According to r2SCAN shifted to the HSE06 gap, LiPaPN (P4/nmm) has a theoretical onset above band gap of 0.28 eV, an onset of direct absorption at 10 per μm of 1.66 eV, a direct absorption at 589 nm of 39 per μm and an efficiency of an ideal solar cell 0.5 μm thick by direct absorption of 13.5 %.

According to r2SCAN+rVV10 shifted to the HSE06 gap, As2BaCaZn (Cmc2_1) has a theoretical onset above band gap of 0.27 eV, an onset of direct absorption at 10 per μm of 2.34 eV, a direct absorption at 589 nm of 7.0 per μm and an efficiency of an ideal solar cell 0.5 μm thick by direct absorption of 23.3 %.

At the r2SCAN shifted to the HSE06 gap level, Cr2Na3NiS6 (C2/m) shows a theoretical onset above band gap of 0.06 eV, an onset of direct absorption at 10 per μm of 1.71 eV, a direct absorption at 589 nm of 11 per μm and an efficiency of an ideal solar cell 0.5 μm thick by direct absorption of 25.7 %.

According to r2SCAN+rVV10 shifted to the HSE06 gap, CsScTe2 (R-3m) has a theoretical onset above band gap of 0.63 eV, an onset of direct absorption at 10 per μm of 2.29 eV, a direct absorption at 589 nm of 0.00 per μm and an efficiency of an ideal solar cell 0.5 μm thick by direct absorption of 12.6 %.

At the r2SCAN shifted to the HSE06 gap level, Al2As2Ca (R-3m) shows a theoretical onset above band gap of 1.25 eV, an onset of direct absorption at 10 per μm of 2.49 eV, a direct absorption at 589 nm of 1.5 per μm and an efficiency of an ideal solar cell 0.5 μm thick by direct absorption of 7.0 %.

At the r2SCAN+rVV10 shifted to the HSE06 gap level, S6Ta2V (Cm) shows a theoretical onset above band gap of 0.04 eV, an onset of direct absorption at 10 per μm of 1.14 eV, a direct absorption at 589 nm of 13 per μm and an efficiency of an ideal solar cell 0.5 μm thick by direct absorption of 30.9 %.

At the r2SCAN shifted to the HSE06 gap level, Bi2O7Pb2 (Cm) shows a theoretical onset above band gap of 0.27 eV, an onset of direct absorption at 10 per μm of 2.83 eV, a direct absorption at 589 nm of 1.3 per μm and an efficiency of an ideal solar cell 0.5 μm thick by direct absorption of 17.5 %.

According to r2SCAN+rVV10 shifted to the HSE06 gap, C20H14MnO10 (P-1) has a theoretical onset above band gap of 0.03 eV, a direct absorption at 589 nm of 0.00 per μm and an efficiency of an ideal solar cell 0.5 μm thick by direct absorption of 7.9 %.

According to r2SCAN+U+rVV10 shifted to the HSE06 gap, Br6KLiW (P-31c) has a theoretical onset above band gap of 0.25 eV, an onset of direct absorption at 10 per μm of 3.57 eV, a direct absorption at 589 nm of 2.7 per μm and an efficiency of an ideal solar cell 0.5 μm thick by direct absorption of 19.9 %.

At the r2SCAN+rVV10 shifted to the HSE06 gap level, Te3Th (Cmcm) shows a theoretical onset above band gap of 0.71 eV, an onset of direct absorption at 10 per μm of 1.88 eV, a direct absorption at 589 nm of 12 per μm and an efficiency of an ideal solar cell 0.5 μm thick by direct absorption of 13.6 %.

According to r2SCAN shifted to the HSE06 gap, LaO3 (Cmcm) has a theoretical onset above band gap of 0.06 eV.

At the r2SCAN+rVV10 shifted to the HSE06 gap level, K3Pm2DyTe6 (C2/m) (remark: 4f levels left out) shows a theoretical onset above band gap of 0.87 eV, an onset of direct absorption at 10 per μm of 2.84 eV, a direct absorption at 589 nm of 0.00 per μm and an efficiency of an ideal solar cell 0.5 μm thick by direct absorption of 5.3 %.